First-principles data

Formula & Symmetry & Method & Result \\
\hline
FeCo4 & #166 & GGA-PBEsol & volume of the conventional unit cell (hexagonal axes) 161.1 Å³; number of formula units Z 3 \\
Li2AgAuSnS4 & #23 & GGA-PBEsol & volume of the conventional unit cell 373.3 Å³; number of formula units Z 2 \\
Mg2CdHgTe4 & P3m1 & WC & volume of the conventional unit cell 270.5 Å³; number of atoms in the cell 8 \\
chalcopyrite MgSiN2 & I-42d & GGA-PBEsol & volume of the conventional unit cell 170.0 Å³; number of formula units Z 4 \\